Calculated properties

formula; space group; method; remark; result
In3Ga2Al2P7; R3m; DFT-PBEsol; doubtful; "mean electronic relative permittivity 10.22; mean lattice thermal conductivity at 300 K 27.80 W/(m K); lattice thermal conductivity across the c axis at 300 K 33.20 W/(m K); lattice thermal conductivity along the c axis at 300 K 16.99 W/(m K); mean lattice thermal conductivity at 300 K with a single isotope of each element 28.23 W/(m K); long-wavelength refractive index (mean over directions) 3.197"
K2SbO3F; I4mm; HLE16; -; "mean electronic relative permittivity 2.950; long-wavelength refractive index (mean over directions) 1.717"
ZnIn2Te4; P-42m; DFT-r2SCAN; doubtful; "mean electronic relative permittivity 8.639; long-wavelength refractive index (mean over directions) 2.939"
ordered Hf0.5Ti0.5SiS4; I-4m2; DFT-r2SCAN; doubtful; "mean electronic relative permittivity 9.592; long-wavelength refractive index (mean over directions) 3.097"
MgCd3S4; P-43m; DFT-r2SCAN; -; "mean electronic relative permittivity 4.948; long-wavelength refractive index (mean over directions) 2.224; birefringence (extraordinary less ordinary index) 0.000"
InGaAl2Sb4; P-4m2; EV93; doubtful; "mean electronic relative permittivity 13.15; long-wavelength refractive index (mean over directions) 3.627"
Cs3La3TeS5; Cm; r2SCAN+D3(BJ)-ATM; -; "mean electronic relative permittivity 4.610; long-wavelength refractive index (mean over directions) 2.147"
MgCdZn4O6; Pmm2; DFT-PBEsol; doubtful; "mean electronic relative permittivity 5.526; mean lattice thermal conductivity at 300 K 13.73 W/(m K); mean lattice thermal conductivity at 300 K with a single isotope of each element 14.60 W/(m K); long-wavelength refractive index (mean over directions) 2.351"
Mg2Cd2Zn2Se5S; C2; DFT-PBEsol; doubtful; "mean electronic relative permittivity 6.327; long-wavelength refractive index (mean over directions) 2.515"
BeCdGeSO3; P1; r2SCAN+D3(BJ); -; "mean electronic relative permittivity 4.026; long-wavelength refractive index (mean over directions) 2.006"
RbAsCl3F; P1; DFT-r2SCAN; -; "mean electronic relative permittivity 2.637; long-wavelength refractive index (mean over directions) 1.624"
ordered Ga2Te1.5S0.5Se; Cm; DFT-PBEsol; doubtful; "mean electronic relative permittivity 7.282; long-wavelength refractive index (mean over directions) 2.699"
ordered Cs0.25Rb0.75I2; Cm; DFT-PBEsol; doubtful; "mean electronic relative permittivity 6.588; long-wavelength refractive index (mean over directions) 2.567"
Li10CuAgO8; C2/m; DFT-PBEsol; doubtful; "mean electronic relative permittivity 4.605; long-wavelength refractive index (mean over directions) 2.146"